{"formula": "C₁₆H₁₄N₂OS₂", "sg": "C2, monoclinic", "xc": "r2SCAN+rVV10", "E above hull [meV atom⁻¹]": 270, "crystal binding energy relative to isolated atoms [eV/atom]": 4.97, "crystallographic density Dx [g/cm^3]": 1.36}
{"formula": "C₁₈H₁₈N₂O₂", "sg": "P1̄, triclinic", "xc": "r2SCAN+rVV10", "E above hull [meV atom⁻¹]": 163, "crystal binding energy relative to isolated atoms [eV/atom]": 5.04, "crystallographic density Dx [g/cm^3]": 1.35}
{"formula": "TcO3F", "sg": "P21/c", "xc": "r2SCAN+rVV10", "E above hull [meV atom⁻¹]": 0.0, "crystal binding energy relative to isolated atoms [eV/atom]": 4.83, "crystallographic density Dx [g/cm^3]": 4.21}
{"formula": "SnCl₂·2H₂O", "sg": "P2₁/c, monoclinic", "xc": "r2SCAN+rVV10", "E above hull [meV atom⁻¹]": 0.0, "crystal binding energy relative to isolated atoms [eV/atom]": 3.48, "crystallographic density Dx [g/cm^3]": 2.92, "ΔEf with SOC [eV/atom]": -1.133, "observed": "density 2.71 g/cm³ (monoclinic, 298 K), formation enthalpy -945.2 kJ/mol for SnCl2(H2O)2 (298 K)"}